Simulation summary

Compound; Space group; Case; Theory; Result
calcite-type GaBO3; R-3c; -; strained cells' stresses (r²SCAN); longitudinal elastic stiffness given to AMSET 371 GPa
clinopyroxene manganese metagermanate; -; calculated at 300 K; r²SCAN+U; "3rd-order/2nd-order force ratio in percent for thermal displacements with classical statistics 16; percentage share of four-phonon interactions in the scattering of heat-conducting phonons 6; coherence contribution to lattice thermal conductivity in percent 9"